DFT results

DFT-LDA predicts that Si4GeC3 in P-43m has a volume of the conventional unit cell (8 atoms) of 98.12 Å³.
HSEsol gives orthorhombic SnIn4TeBr4 in #44 a volume of the conventional unit cell (Z = 2) of 622.4 Å³.
DFT (PBEsol) predicts that Rb2LuInI6 in Fm-3m has a volume of the conventional unit cell (Z = 4) of 1872 Å³ and a volume per atom of 46.79 Å³.
r2SCAN meta-GGA gives CoFeRh4S8 in F-43m a volume of the conventional unit cell (56 atoms) of 957.6 Å³ and a volume per atom of 17.10 Å³.
r2SCAN meta-GGA gives Cr2ZrCN2 in I4mm a volume of the conventional unit cell (12 atoms) of 125.1 Å³.
MACE-MPA-0 (machine-learned potential) predicts that Pd4GeSi in C2/m has a volume of the conventional unit cell of 363.9 Å³ and a number of formula units Z of 4.
vdW-DF3-opt2 gives tetragonal BeRhCa in #129 a volume of the conventional unit cell (Z = 2) of 109.9 Å³.
HISS predicts that tetragonal PtSrBa in #107 has a volume of the conventional unit cell of 221.9 Å³ and a number of atoms in the cell of 6.
r2SCAN meta-GGA gives hexagonal AlCsSi in #187 a volume of the conventional unit cell (Z = 1) of 98.06 Å³.
DFT (PBEsol) gives CdZnAsBr in R3m a volume of the conventional unit cell (hexagonal axes) of 338.5 Å³, a number of atoms in the cell of 12 and a volume per atom of 28.21 Å³.
r2SCAN meta-GGA gives hexagonal AlInHf4C2 in #187 a volume of the conventional unit cell of 136.5 Å³ and a number of atoms in the cell of 8.
PET-OMAD-S (machine-learned potential) gives Ca4Mg in I4/m a volume of the conventional unit cell (Z = 2) of 364.2 Å³.
DFT (PBEsol) gives A15 Nb3Al in Pm-3n a volume of the conventional unit cell (8 atoms) of 135.9 Å³.
PET-OMAD-S (machine-learned potential) gives cubic CuIrSc2 in #225 a volume of the conventional unit cell (Z = 4) of 260.9 Å³.
SCAN gives cubic PbTiSr2O6 in #225 a volume of the conventional unit cell of 541.1 Å³ and a number of formula units Z of 4.
PET-OMat-S (machine-learned potential) predicts that Hf7V in P-6m2 has a volume of the conventional unit cell (Z = 1) of 171.9 Å³.